First-principles data

With PBEsol+DMFT, we obtain for niobium vanadium silicide (NbV2Si) in Ama2, orthorhombic a γel of 16.852 mJ/(mol K²).
Calculations on barium cobalt rhodium germanide (BaCoRhGe2) in I-4m2, tetragonal with r2SCAN yield an E_hull of 56 meV atom⁻¹, a cohesive energy of 4.54 eV per atom, an electronic density of states at the Fermi level N(EF) of 0.26 per eV per atom, a γ_band of 3.05 mJ/(mol K²) and a density of 7.17 g/cc.
Calculations on intermetallic BaLaPt10 in Pmmm, orthorhombic with r2SCAN yield an E_hull of 0.0 meV atom⁻¹, a cohesive energy of 5.93 eV per atom, an electronic density of states at the Fermi level N(EF) of 0.65 per eV per atom, a γ_band of 18.4 mJ/(mol K²), a density of 16.2 g/cc and an E_form (SOC) of -0.671 eV per atom.
With r2SCAN, we obtain for europium magnesium rhenium oxide (Eu2MgReO6) in P2_1/c, monoclinic an E_hull of 0.0 meV atom⁻¹, a cohesive energy of 5.84 eV per atom, an electronic density of states at the Fermi level N(EF) of 0.72 per eV per atom, a γ_band of 16.9 mJ/(mol K²), a density of 8.40 g/cc and an E_form (SOC) of -2.773 eV per atom.
Calculations on La2Co2Ge2N (010) in C2/m, monoclinic (film thickness 3.9 Å) with PBEsol+DMFT yield a γel of 16.996 mJ/(mol K²).
Calculations on the (100) surface of CoIn2 in Fddd (3.9 Å film) with PBEsol+DMFT yield a γel of 26.772 mJ/(mol K²).
With r2SCAN, we obtain for iridium cobalt silicide (IrCo3Si4) in R3, rhombohedral a lowest zone-center optical phonon frequency (negative if imaginary) of 148.1 cm⁻¹, an αV/3 (300 K) of 8.565 10⁻⁶/K, a CTE perpendicular to c at room temperature of 8.674 10⁻⁶/K, a linear thermal expansivity along c at room temperature of 8.348 10⁻⁶/K, a Grüneisen γ(300 K) of 2.038 and a constant-pressure heat capacity at room temperature of 174.48 J/(mol K).
Calculations on Au4Al with 6/16 substitution of Au atoms by Zn with r2SCAN yield a relative formation volume of -0.905 %, an enthalpy of formation of -0.248 eV/atom and an energy relative to competing phases of 0.047 eV/atom.
Calculations on yttrium molybdenum boride (YMo3B7) in Pnma, orthorhombic with r2SCAN yield an E_hull of 0.0 meV atom⁻¹, a cohesive energy of 6.44 eV per atom, an electronic density of states at the Fermi level N(EF) of 0.24 per eV per atom, a γ_band of 6.2 mJ/(mol K²) and a density of 6.85 g/cc.
Calculations on brownmillerite-type Ca2Co2O5 in Ima2, orthorhombic with r2SCAN+U yield an E_hull of 71 meV atom⁻¹, an electronic density of states at the Fermi level N(EF) of 0.09 per eV per atom, a γ_band of 1.98 mJ/(mol K²) and a density of 4.32 g/cc.
With r2SCAN, harmonic, we obtain for zircon-type ScAsO4 in I41/amd an ω_upper/ω_lower of the lowest phonon gap (r2SCAN, 1 if none) of 1.45, an E_ZPE (r2SCAN) of 76.9 meV atom⁻¹ and a r2SCAN phonon entropy Sph(298 K) of 103.2 J/(mol K).
With r2SCAN, we obtain for intermetallic Ti4RhIn3 in P4/mmm, tetragonal an E_hull of 33 meV atom⁻¹, a cohesive energy of 4.31 eV per atom, an electronic density of states at the Fermi level N(EF) of 0.81 per eV per atom, a γ_band of 15.20 mJ/(mol K²) and a density of 7.37 g/cc.
Calculations on CsCl-type barium selenide (BaSe) with r2SCAN+rVV10 yield a Cv (T = 50 K) of 29.2 J/(mol K), a Cv (T = 100 K) of 42.8 J/(mol K), a Cv (T = 200 K) of 48.0 J/(mol K), a Cv (T = 298 K) of 49.0 J/(mol K), a Cv (T = 600 K) of 49.6 J/(mol K) and a Cv (T = 1000 K) of 49.8 J/(mol K).
Calculations on barium nickel palladium oxide (Ba2NiPdO5) in P-1, triclinic with PET-OMat, harmonic, at constant volume, on a structure that the potential relaxed and DFT didn't yield a harmonic heat capacity at 298 K by a learned potential of 185.4 J/(mol K).
With PBEsol+DMFT, we obtain for Cu3Au-type TiPt3 (-3% [110] uniaxial strain) a γel of 3.048 mJ/(mol K²).
Calculations on intermetallic Mo3Cr (110) in P4/mmm, tetragonal (film thickness 4.3 Å) with PBEsol+DMFT yield a γel of 12.364 mJ/(mol K²).
Calculations on intermetallic Au3Pd2In in P-6m2, hexagonal with PBEsol+DMFT yield a γel of 4.530 mJ/(mol K²).
Calculations on chromium rhodium boride (Cr3RhB3) in Cmcm, orthorhombic with r2SCAN yield an E_hull of 110 meV atom⁻¹, a cohesive energy of 5.20 eV per atom, an electronic density of states at the Fermi level N(EF) of 0.32 per eV per atom, a γ_band of 5.18 mJ/(mol K²) and a density of 7.08 g/cc.
Calculations on Zr2CrWTa4C8 in P-1 with PBEsol+DMFT yield a γel of 39.95 mJ/(mol K²).
With PBEsol+DMFT, we obtain for TaCo7 in Fm-3m a γel of 68.920 mJ/(mol K²).
Calculations on intermetallic Ti2Ga in P6_3/mmc, hexagonal with r2SCAN yield a lowest zone-center optical phonon frequency (negative if imaginary) of 118.4 cm⁻¹, an αV/3 (300 K) of 9.238 10⁻⁶/K, a Grüneisen γ(300 K) of 1.451, a constant-pressure heat capacity at room temperature of 72.09 J/(mol K) and a third-law entropy at 298.15 K of 88.35 J/(mol K).
Calculations on Ti2VMoSe8 in Pmm2 with PBEsol+DMFT yield a γel of 10.42 mJ/(mol K²).
Calculations on intermetallic RhCu2Al3 in Cmmm, orthorhombic with PBEsol+DMFT yield a γel of 3.138 mJ/(mol K²).
With r2SCAN+rVV10, we obtain for CrGeSe3 in R-3, rhombohedral a Cv (T = 50 K) of 34.0 J/(mol K), a Cv (T = 100 K) of 75.5 J/(mol K), a Cv (T = 200 K) of 107.5 J/(mol K), a Cv (T = 298 K) of 116.5 J/(mol K), a Cv (T = 600 K) of 122.5 J/(mol K) and a Cv (T = 1000 K) of 124.0 J/(mol K).